Simulation summary

According to r2SCAN, Mn2Fe5AlB2 (P4/mbm) has an E_above_hull of 152 meV/atom, a crystal binding energy relative to isolated atoms of 4.69 eV atom⁻¹, a density of states at the Fermi level of 0.18 per eV per atom, a bare electronic specific heat coefficient γ of 4.2 mJ/(mol K²) and a ρ of 6.98 g/cm^3.
According to r2SCAN, Sc2RuIn2 (I4/mmm) has an E_above_hull of 95 meV/atom, a crystal binding energy relative to isolated atoms of 4.30 eV atom⁻¹, a density of states at the Fermi level of 0.43 per eV per atom, a bare electronic specific heat coefficient γ of 5.05 mJ/(mol K²) and a ρ of 6.76 g/cm^3.
At the r2SCAN level, PdCu2Ag (Cmmm) shows an E_above_hull of 61 meV/atom, a crystal binding energy relative to isolated atoms of 3.72 eV atom⁻¹, a density of states at the Fermi level of 0.26 per eV per atom, a bare electronic specific heat coefficient γ of 2.48 mJ/(mol K²) and a ρ of 10.31 g/cm^3.
At the r2SCAN level, CuCdCr4Se8 (F-43m) shows an E_above_hull of 18 meV/atom, a crystal binding energy relative to isolated atoms of 3.55 eV atom⁻¹, a density of states at the Fermi level of 0.34 per eV per atom, a bare electronic specific heat coefficient γ of 11.2 mJ/(mol K²) and a ρ of 5.66 g/cm^3.
According to r2SCAN, NiPd3Au4 (I4/mmm) has an E_above_hull of 56 meV/atom, a crystal binding energy relative to isolated atoms of 3.87 eV atom⁻¹, a density of states at the Fermi level of 0.56 per eV per atom, a bare electronic specific heat coefficient γ of 10.64 mJ/(mol K²), a ρ of 15.35 g/cm^3 and a formation energy per atom including spin-orbit coupling of -0.052 eV atom⁻¹.
According to r2SCAN, SrAgSi2 (Cmcm) has an E_above_hull of 45 meV/atom, a crystal binding energy relative to isolated atoms of 3.85 eV atom⁻¹, a density of states at the Fermi level of 0.24 per eV per atom, a bare electronic specific heat coefficient γ of 2.28 mJ/(mol K²) and a ρ of 4.93 g/cm^3.
At the r2SCAN level, Mn3NiRh4 (Pmmm) shows an E_above_hull of 15 meV/atom, a crystal binding energy relative to isolated atoms of 4.82 eV atom⁻¹, a density of states at the Fermi level of 0.89 per eV per atom, a bare electronic specific heat coefficient γ of 16.80 mJ/(mol K²) and a ρ of 9.95 g/cm^3.
At the r2SCAN level, RhPt2Cu5 (I4/mmm) shows an E_above_hull of 63 meV/atom, a crystal binding energy relative to isolated atoms of 4.61 eV atom⁻¹, a density of states at the Fermi level of 0.81 per eV per atom, a bare electronic specific heat coefficient γ of 15.28 mJ/(mol K²), a ρ of 13.1 g/cm^3 and a formation energy per atom including spin-orbit coupling of -0.075 eV atom⁻¹.
At the r2SCAN level, Sr2Rh4Ge3Sb (P-4m2) shows an E_above_hull of 88 meV/atom, a crystal binding energy relative to isolated atoms of 4.70 eV atom⁻¹, a density of states at the Fermi level of 0.48 per eV per atom, a bare electronic specific heat coefficient γ of 11.4 mJ/(mol K²), a ρ of 7.88 g/cm^3 and a formation energy per atom including spin-orbit coupling of -0.743 eV atom⁻¹.
At the r2SCAN level, Li2Pd3P (R-3m) shows an E_above_hull of 45 meV/atom, a crystal binding energy relative to isolated atoms of 3.76 eV atom⁻¹, a density of states at the Fermi level of 0.29 per eV per atom, a bare electronic specific heat coefficient γ of 4.08 mJ/(mol K²) and a ρ of 6.65 g/cm^3.
At the r2SCAN level, Nb6MoIr (Amm2) shows an E_above_hull of 25 meV/atom, a crystal binding energy relative to isolated atoms of 6.67 eV atom⁻¹, a density of states at the Fermi level of 0.51 per eV per atom, a bare electronic specific heat coefficient γ of 9.52 mJ/(mol K²), a ρ of 10.31 g/cm^3 and a formation energy per atom including spin-orbit coupling of -0.260 eV atom⁻¹.
According to r2SCAN, Ir2ZnGe (P4/mmm) has an E_above_hull of 114 meV/atom, a crystal binding energy relative to isolated atoms of 5.08 eV atom⁻¹, a density of states at the Fermi level of 0.33 per eV per atom, a bare electronic specific heat coefficient γ of 3.08 mJ/(mol K²), a ρ of 15.66 g/cm^3 and a formation energy per atom including spin-orbit coupling of -0.156 eV atom⁻¹.
At the r2SCAN level, FeNiRhIr (Pmm2) shows an E_above_hull of 54 meV/atom, a crystal binding energy relative to isolated atoms of 5.55 eV atom⁻¹, a density of states at the Fermi level of 0.67 per eV per atom, a bare electronic specific heat coefficient γ of 6.36 mJ/(mol K²), a ρ of 13.32 g/cm^3 and a formation energy per atom including spin-orbit coupling of -0.080 eV atom⁻¹.
At the r2SCAN level, La2Cu4Ga3Sn (P-4m2) shows an E_above_hull of 33 meV/atom, a crystal binding energy relative to isolated atoms of 4.00 eV atom⁻¹, a density of states at the Fermi level of 0.49 per eV per atom, a bare electronic specific heat coefficient γ of 11.5 mJ/(mol K²), a ρ of 7.49 g/cm^3 and a formation energy per atom including spin-orbit coupling of -0.477 eV atom⁻¹.
According to r2SCAN, MnFeSn4 (I4/mcm) has an E_above_hull of 93 meV/atom, a crystal binding energy relative to isolated atoms of 3.41 eV atom⁻¹, a density of states at the Fermi level of 0.27 per eV per atom, a bare electronic specific heat coefficient γ of 3.78 mJ/(mol K²), a ρ of 7.88 g/cm^3 and a formation energy per atom including spin-orbit coupling of 0.079 eV atom⁻¹.
At the r2SCAN level, V3AsSe3 (P63/m) shows an E_above_hull of 59 meV/atom, a crystal binding energy relative to isolated atoms of 4.36 eV atom⁻¹, a density of states at the Fermi level of 0.54 per eV per atom, a bare electronic specific heat coefficient γ of 8.89 mJ/(mol K²) and a ρ of 5.37 g/cm^3.
At the r2SCAN level, SrBiRhO6 (P-31c) shows an E_above_hull of 79 meV/atom, a crystal binding energy relative to isolated atoms of 4.34 eV atom⁻¹, a density of states at the Fermi level of 0.28 per eV per atom, a bare electronic specific heat coefficient γ of 5.85 mJ/(mol K²), a ρ of 6.13 g/cm^3 and a formation energy per atom including spin-orbit coupling of -1.337 eV atom⁻¹.
At the r2SCAN level, Ca2CuIrO6 (P21/c) shows an E_above_hull of 28 meV/atom, a crystal binding energy relative to isolated atoms of 5.05 eV atom⁻¹, a density of states at the Fermi level of 0.10 per eV per atom, a bare electronic specific heat coefficient γ of 2.4 mJ/(mol K²), a ρ of 6.31 g/cm^3 and a formation energy per atom including spin-orbit coupling of -1.835 eV atom⁻¹.
At the r2SCAN level, ThCoGeN (P4/nmm) shows an E_above_hull of 0.0 meV/atom, a crystal binding energy relative to isolated atoms of 5.86 eV atom⁻¹, a density of states at the Fermi level of 0.29 per eV per atom, a bare electronic specific heat coefficient γ of 2.68 mJ/(mol K²), a ρ of 9.01 g/cm^3 and a formation energy per atom including spin-orbit coupling of -1.028 eV atom⁻¹.
At the r2SCAN level, Y2ScRh5Si2 (P4/mbm) shows an E_above_hull of 35 meV/atom, a crystal binding energy relative to isolated atoms of 5.94 eV atom⁻¹, a density of states at the Fermi level of 0.28 per eV per atom, a bare electronic specific heat coefficient γ of 6.5 mJ/(mol K²) and a ρ of 7.87 g/cm^3.
According to r2SCAN, Ruddlesden–Popper Sr3Ru2O7 (Ccce) has an E_above_hull of 0.0 meV/atom, a crystal binding energy relative to isolated atoms of 5.39 eV atom⁻¹, a density of states at the Fermi level of 0.24 per eV per atom, a bare electronic specific heat coefficient γ of 6.8 mJ/(mol K²) and a ρ of 6.09 g/cm^3. When it is measured, the Sommerfeld coefficient is 220 mJ/(mol K²) (zero magnetic field, low-temperature C/T).
According to r2SCAN+rVV10, K6NbAs4 (P63mc) has an E_above_hull of 21 meV/atom, a crystal binding energy relative to isolated atoms of 2.85 eV atom⁻¹, a density of states at the Fermi level of 0.85 per eV per atom, a bare electronic specific heat coefficient γ of 22.0 mJ/(mol K²) and a ρ of 2.77 g/cm^3.
According to r2SCAN, ScNi7 (Fm-3m) has an E_above_hull of 100 meV/atom, a crystal binding energy relative to isolated atoms of 4.68 eV atom⁻¹, a density of states at the Fermi level of 1.14 per eV per atom, a bare electronic specific heat coefficient γ of 21.44 mJ/(mol K²) and a ρ of 8.29 g/cm^3.
At the r2SCAN level, SrAcB12 (Fm-3m) shows an E_above_hull of 0.0 meV/atom, a crystal binding energy relative to isolated atoms of 6.26 eV atom⁻¹, a density of states at the Fermi level of 0.07 per eV per atom, a bare electronic specific heat coefficient γ of 2.2 mJ/(mol K²), a ρ of 5.00 g/cm^3 and a formation energy per atom including spin-orbit coupling of -0.571 eV atom⁻¹.